First-principles data

* BaTe2F10 (space group C2/c), La at the Ba position: DD-RSH-CAM (-/+) transition level above the valence band 5.98 eV, (-/+) transition level below the conduction band 3.09 eV
* Sr2RuGa (space group R3m), -0.75% biaxial strain in the (0001) plane: r²SCAN density of states N(E) averaged over approximately EF ± 0.2 eV 0.758 states/eV per atom, Fermi velocity averaged over the Fermi surface 4.020 10⁵ m/s, elastic strain energy 1.139 meV per atom, average in-plane stress (tensile positive) -0.874 GPa